Computed values

At the DFT-r2SCAN level, Fe2Pd9Sn in P4/mmm, tetragonal shows an energy above hull of 17 meV/atom, a cohesive energy of 4.38 eV/atom, a states at Fermi level of 0.46 per eV per atom, an unenhanced Sommerfeld coefficient of 12.8 mJ/(mol K²), a density of 11 g/cm³ and a formation energy with spin-orbit coupling of -0.252 eV/atom.
At the DFT-r2SCAN level, Rh2Sn3 in P63/mmc, hexagonal shows an energy above hull of 44 meV/atom, a cohesive energy of 4.53 eV/atom, a states at Fermi level of 0.33 per eV per atom, an unenhanced Sommerfeld coefficient of 3.85 mJ/(mol K²), a density of 9.14 g/cm³ and a formation energy with spin-orbit coupling of -0.395 eV/atom.
At the r²SCAN+rVV10 level, AgAu2AlTe4 in I-42m shows an energy above hull of 117 meV/atom, a cohesive energy of 3.19 eV/atom, a states at Fermi level of 0.61 per eV per atom, an unenhanced Sommerfeld coefficient of 11.44 mJ/(mol K²), a density of 7.23 g/cm³ and a formation energy with spin-orbit coupling of -0.118 eV/atom.
At the DFT-r2SCAN level, Ba6Zn2N in P21/c shows an energy above hull of 25 meV/atom, a cohesive energy of 2.49 eV/atom, a states at Fermi level of 0.40 per eV per atom, an unenhanced Sommerfeld coefficient of 8.55 mJ/(mol K²) and a density of 4.42 g/cm³.